DFT results

compound & symmetry & method & result \\
\hline
Ca3 S7 Sn2 & Ima2, no. 46 & r²SCAN+rVV10 & m$_{e}$* along b 1.4 m_e; m$_{e}$*[100] 2.5 m_e; c-axis electron effective mass 11 m_e \\
Y3Au2 on c-BN(110) & - & r2SCAN meta-GGA & interfacial energy σ 2.55 J/m^2 \\
F7 H1 K2 Ti1 & P2$_{1}$/m, no. 11 & r²SCAN+U+rVV10 & atomic volume 13.9 A^3/atom \\
Ag4 La5 Ni1 & P4/mmm, no. 123 & r2SCAN meta-GGA & Drude plasma energy ħΩ_p 4.33 eV; rms band velocity at the Fermi level 4.67 ×10⁵ m/s; ρ$_{0λ}$ product 13.1 ×10⁻¹⁶ Ω m²; minimum plasma frequency 3.82 eV; largest intraband plasma frequency 4.56 eV; figure of merit ρλ along the optimal transport axis 11.7 ×10⁻¹⁶ Ω m² \\